First-principles data

1. orthorhombic HgPbP<sub>14</sub> [Pnma], Hg vacancy: r²SCAN with HSE06 band edges (remark: further charges may be stable) (0/−2) transition level above the valence band 0.93 eV, (0/−2) transition level below the conduction band 1.11 eV
2. MgSnO3 [R3c], O vacancy: r²SCAN with HSE06 band edges (remark: further charges may be stable) (+2/+1) double donor level above the valence band 2.59 eV, (+2/+1) double donor level below the conduction band 1.56 eV, (+1/0) donor level above the valence band 2.86 eV, (+1/0) donor level below the conduction band 1.28 eV
3. monoclinic hafnium oxide [P2<sub>1</sub>/c], Sn–Sn complex (Sn<sub>Hf</sub>–Sn<sub>Hf</sub>): hybrid DFT (HSE06) (remark: some electrons of Sn_Hf–Sn_Hf(-4) may be the host's own; the host may rearrange around Sn_Hf–Sn_Hf(-4)) (−2/−4) transition level above the valence band 4.91 eV, (−2/−4) transition level below the conduction band 0.78 eV
4. wurtzite aluminum nitride [P6<sub>3</sub>mc], Si–Mg complex (Si<sub>Al</sub>–Mg<sub>Al</sub>): hybrid DFT (HSE06) (+1/0) donor level above the valence band 0.22 eV, (+1/0) donor level below the conduction band 5.37 eV